{"compound": "CrHfP", "space_group": "Pnma, #62", "method": "r²SCAN", "theoretical Eg^SOC [eV]": 0.00}
{"compound": "Pt3NiW", "space_group": "C2/c, #15", "method": "r²SCAN", "theoretical Eg^SOC [eV]": 0.00}
{"compound": "Au2LaCa", "space_group": "Fm-3m, #225", "method": "r²SCAN", "theoretical Eg^SOC [eV]": 0.00}
{"compound": "Ba2InBi3", "space_group": "Pnma", "method": "r2SCAN+rVV10", "theoretical Eg^SOC [eV]": 0.00}